With r2SCAN+U, we obtain for Ca1 O9 V4 [P4/n, tetragonal] a shear elastic modulus of 47 GPa and an elastic modulus of 113 GPa.
Calculations on Ca2LaAg2 [P4/mbm] with r2SCAN yield a shear elastic modulus of 16.3 GPa, an elastic modulus of 42.8 GPa, a Poisson ratio (ν) of 0.31, a theoretical density of 4.91 g cm⁻³, a bulk modulus of 37.5 GPa and an elastic anisotropy (universal index) of 0.36.
With r2SCAN, we obtain for Ga4 Pt3 Sn1 Sr2 [P-4m2, tetragonal] a shear elastic modulus of 22.5 GPa, an elastic modulus of 62.4 GPa, a Poisson ratio (ν) of 0.39, a theoretical density of 9.30 g cm⁻³, a bulk modulus of 90.3 GPa and an elastic anisotropy (universal index) of 0.14.
Calculations on LuPd2Si [Pnma] with r2SCAN yield a shear elastic modulus of 57.9 GPa, an elastic modulus of 153 GPa, a Poisson ratio (ν) of 0.32, a theoretical density of 10.2 g cm⁻³, a bulk modulus of 144 GPa and an elastic anisotropy (universal index) of 0.17.
With r2SCAN, we obtain for CdNb2O6 [Pbcn] a shear elastic modulus of 56 GPa and an elastic modulus of 148 GPa.
Calculations on NaLaSe2 [R-3m] with r2SCAN+rVV10 yield a shear elastic modulus of 23.5 GPa, an elastic modulus of 58.6 GPa, a Poisson ratio (ν) of 0.25, a theoretical density of 4.74 g cm⁻³, a bulk modulus of 36.9 GPa and an elastic anisotropy (universal index) of 0.41.
With r2SCAN, we obtain for P1 Rh2 Sr2 [C2/c, monoclinic] a shear elastic modulus of 26.0 GPa, an elastic modulus of 68.8 GPa, a Poisson ratio (ν) of 0.32, a theoretical density of 6.21 g cm⁻³, a bulk modulus of 62.2 GPa and an elastic anisotropy (universal index) of 1.2.
With r2SCAN, we obtain for Ag1 Au4 Mg2 Zn1 [P4/mmm, tetragonal] a shear elastic modulus of 25.5 GPa, an elastic modulus of 70.9 GPa, a Poisson ratio (ν) of 0.39, a theoretical density of 12.4 g cm⁻³, a bulk modulus of 109 GPa and an elastic anisotropy (universal index) of 7.7.
Calculations on MgTiPt2Sb2 [I-42d] with r2SCAN yield a shear elastic modulus of 56.2 GPa, an elastic modulus of 147 GPa, a Poisson ratio (ν) of 0.31, a theoretical density of 9.64 g cm⁻³, a bulk modulus of 127 GPa and an elastic anisotropy (universal index) of 0.17.
With r2SCAN, we obtain for VMnB3 [Cmcm] a shear elastic modulus of 232 GPa, an elastic modulus of 538 GPa, a Poisson ratio (ν) of 0.16, a theoretical density of 5.73 g cm⁻³, a bulk modulus of 262 GPa and an elastic anisotropy (universal index) of 0.08.
Calculations on La2YNi2 [Cmmm] with r2SCAN yield a shear elastic modulus of 14.3 GPa, an elastic modulus of 39.3 GPa, a Poisson ratio (ν) of 0.38, a theoretical density of 6.43 g cm⁻³, a bulk modulus of 53.4 GPa and an elastic anisotropy (universal index) of 0.71.
With r2SCAN, we obtain for Ni3 Pt1 Si2 [P4mm, tetragonal] a shear elastic modulus of 69.1 GPa, an elastic modulus of 187 GPa, a Poisson ratio (ν) of 0.36, a theoretical density of 9.85 g cm⁻³, a bulk modulus of 215 GPa and an elastic anisotropy (universal index) of 0.72.
With r2SCAN, we obtain for BiZrSbO6 [P-31c] a shear elastic modulus of 63.6 GPa, an elastic modulus of 166 GPa, a Poisson ratio (ν) of 0.30, a theoretical density of 6.86 g cm⁻³, a bulk modulus of 133 GPa and an elastic anisotropy (universal index) of 0.62.
With r2SCAN, we obtain for H1 Na1 O8 P2 Zn2 [P-1, triclinic] a shear elastic modulus of 21.6 GPa, an elastic modulus of 55.9 GPa, a Poisson ratio (ν) of 0.30, a theoretical density of 3.20 g cm⁻³, a bulk modulus of 44.3 GPa and an elastic anisotropy (universal index) of 0.72.
Calculations on B1 Cu1 S6 Si2 [I-42d, tetragonal] with r2SCAN yield a shear elastic modulus of 41 GPa and an elastic modulus of 101 GPa.
Calculations on Li2 Mg1 Nb4 O8 [P2/m, monoclinic] with r2SCAN yield a shear elastic modulus of 110 GPa and an elastic modulus of 272 GPa.
With r2SCAN+U, we obtain for alluaudite-type NaCo3(HPO4)2(PO4) a shear elastic modulus of 49.1 GPa, an elastic modulus of 129 GPa, a Poisson ratio (ν) of 0.31, a theoretical density of 3.77 g cm⁻³, a bulk modulus of 112 GPa and an elastic anisotropy (universal index) of 0.40.
Experimentally, WN (phase not stated) has a Young's modulus of 390 GPa (single crystal). Calculations on delta-WN [P-6m2] with r2SCAN yield a shear elastic modulus of 177 GPa and an elastic modulus of 463 GPa.
With r2SCAN+rVV10, we obtain for C17H11ClO2 [P2_1, monoclinic] a shear elastic modulus of 4.7 GPa, an elastic modulus of 12.4 GPa, a Poisson ratio (ν) of 0.32, a theoretical density of 1.47 g cm⁻³, a bulk modulus of 11.1 GPa and an elastic anisotropy (universal index) of 1.9.
Calculations on InGa3N4 [Pmn21] with r2SCAN+rVV10 yield a shear elastic modulus of 94 GPa and an elastic modulus of 241 GPa.
Calculations on ZnFeSi2O6 [C2/c] with r2SCAN+U yield a shear elastic modulus of 54 GPa and an elastic modulus of 136 GPa.
With r2SCAN, we obtain for N2 Sr1 [I4/mmm, tetragonal] a shear elastic modulus of 38 GPa and an elastic modulus of 97 GPa.
With r2SCAN, we obtain for Y6Al2CH [Fm-3m, cubic] a shear elastic modulus of 44 GPa and an elastic modulus of 108 GPa.
Calculations on Co1 Na4 O6 Te1 [P2/c, monoclinic] with r2SCAN+U yield a shear elastic modulus of 51.4 GPa, an elastic modulus of 127 GPa, a Poisson ratio (ν) of 0.24, a theoretical density of 4.48 g cm⁻³, a bulk modulus of 80.0 GPa and an elastic anisotropy (universal index) of 0.52.